compound; space group; functional; result
hydroboracite (CaMgB6O8(OH)6·3H2O); -; r²SCAN; "hole effective mass along c 2.8 mₑ; hole effective mass along b 4.2 mₑ; effective mass of holes normal to the (100) plane 20 mₑ"
zirconium tungstate; P-3m1; r²SCAN+rVV10; "in-plane (ab) hole effective mass 3.4 mₑ; hole effective mass along c 5.1 mₑ"
ZnV2O4; I41/a; r²SCAN+U; "in-plane (ab) hole effective mass 3.9 mₑ; hole effective mass along c 19 mₑ"
Na3Sn2ClF6; R-3c; r²SCAN; in-plane (ab) hole effective mass 0.82 mₑ
trirubidium phosphate; Pnma; r²SCAN; hole effective mass along b 7.6 mₑ
NaPbCuS2; P2/c; r²SCAN; "hole effective mass m_h* at 4° to the [10−1] axis 0.49 mₑ; hole effective mass m_h* at 2° to the [101] axis 0.70 mₑ; hole effective mass along b 0.95 mₑ"
ZnBrF; P2_1/c; r²SCAN+rVV10; "hole effective mass m_h* at 16° to the [10−1] axis 3.2 mₑ; hole effective mass along b 4.2 mₑ; hole effective mass m_h* at 9° to the [101] axis 7.1 mₑ"
C6H14AgClN2O4; P21/m; r²SCAN+rVV10; "hole effective mass along b 3.5 mₑ; hole effective mass m_h* at 2° to the [101] axis 3.9 mₑ"
NaCuScCl5; C2/c; r²SCAN; "hole effective mass along b 4.9 mₑ; hole effective mass at 4° from the normal to the bc plane 5.9 mₑ; hole effective mass at 4° from the c axis 18 mₑ"
In2(TeO3)3; Pnma; r²SCAN; "hole mass along the a-axis 1.3 mₑ; hole effective mass along c 9.3 mₑ"
Ba4N2ClF; R-3m; r²SCAN+rVV10; "in-plane (ab) hole effective mass 2.8 mₑ; hole effective mass along c 17 mₑ"
CdInCrS4; Imma; r²SCAN; "hole effective mass along b 0.62 mₑ; hole effective mass along c 4.2 mₑ; hole mass along the a-axis 5.0 mₑ"
Sr2Mg(BO3)2; C2/m; r²SCAN; "hole effective mass along b 1.0 mₑ; hole mass along the a-axis 1.8 mₑ; effective hole mass along the ab-plane normal 25 mₑ"
Cs2CrCl2F4; I4/mmm; r²SCAN+U+rVV10; "in-plane (ab) hole effective mass 2.9 mₑ; hole effective mass along c 4.1 mₑ"
Cs2LiInCl6; R-3m; r²SCAN+rVV10; "in-plane (ab) hole effective mass 3.1 mₑ; hole effective mass along c 7.9 mₑ"
K3NpBr6; P2_1/c; r²SCAN+rVV10; hole effective mass along b 34 mₑ
NiBrCl; Pmn2_1; r²SCAN+U+rVV10; "hole mass along the a-axis 0.44 mₑ; hole effective mass along b 14 mₑ"
copper(II) pyrovanadate; C2/m; r²SCAN; "hole effective mass at 17° from the normal to the bc plane 5.7 mₑ; hole effective mass along b 6.8 mₑ; hole effective mass at 17° from the c axis 14 mₑ"
CdTiSiO5; C2/c; r²SCAN; "hole effective mass at 17° from the normal to the bc plane 1.5 mₑ; hole effective mass along b 3.0 mₑ; hole effective mass at 17° from the c axis 5.1 mₑ"
NbS2Br2; C2/m; r²SCAN+rVV10; "hole effective mass along [101] 1.4 mₑ; hole effective mass along b 4.9 mₑ; hole effective mass m_h* at 4° to the [10−1] axis 10 mₑ"
MgPdO3; R3c; r²SCAN; "in-plane (ab) hole effective mass 3.2 mₑ; hole effective mass along c 1.3 mₑ"
C19H11Cl2MnN3; P-1; r²SCAN+rVV10; hole effective mass m_h* at 11° to the [101] axis 27 mₑ
Tl3U2PuTe6; C2/m; r²SCAN+rVV10; "hole mass along the a-axis 0.45 mₑ; hole effective mass along b 1.6 mₑ"
C13H11BrN2O3S; P2_1; r²SCAN+rVV10; hole effective mass along b 1.1 mₑ